{"compound": "tetragonal LaCa₃Si₈", "space_group": "P4̄m2, no. 115", "method": "optB88-vdW", "volume of the unit cell (12 atoms) [Å³]": 257.1}
{"compound": "rhombohedral InAlN₂", "space_group": "R3̄m, no. 166", "method": "SCAN", "volume of the unit cell (hexagonal axes, 12 atoms) [Å³]": 124.7}